1. monoclinic Sc4B5C11 (Pm, monoclinic): PBE total magnetic moment per atom 0.0 μ_B/atom
2. cubic PtCu2Al (Fm-3m, cubic): r2SCAN N(E) within ~0.2 eV of EF 0.302 states/eV per atom, mean Fermi speed 10.83 10⁵ m/s
3. tetragonal BaRhAsF (P4/nmm, tetragonal): r2SCAN volume per atom 21 Å^3/atom
4. InGaSeTe, nanosheet, 2L, θ = 180°, Te atop Se: PBE+D3(BJ) adhesion energy between the two layers 0.188 J/m^2
5. cubic Na4Te3 (I-43d, cubic): r²SCAN+rVV10 ρ 3.90 g/cm3, formation energy with respect to competing phases 181 meV atom⁻¹, cohesive energy per atom 2.50 eV atom⁻¹, DOS at the Fermi level 0.62 per eV per atom
6. tetragonal CaAu2Ge2 (I4/mmm, tetragonal): r2SCAN solar absorptance αs (flat surface) 43 %, plasmonic figure of merit −ε′/ε″ at 633 nm 0.00, reflectance (633 nm) 40 %, daylight transmittance at a film thickness of 10 nm 33 %, 633 nm reflectivity contrast between light polarizations 14 points, second-highest principal plasma energy divided by the highest 0.75
7. Ba3SbBr3 (Pm-3m): r²SCAN+rVV10 ρ 4.19 g/cm3, formation energy with respect to competing phases 69 meV atom⁻¹, cohesive energy per atom 4.06 eV atom⁻¹
8. tetragonal NaInTe2 (I-42d, tetragonal): r²SCAN+rVV10 ρ 4.38 g/cm3, formation energy with respect to competing phases 20 meV atom⁻¹, cohesive energy per atom 2.89 eV atom⁻¹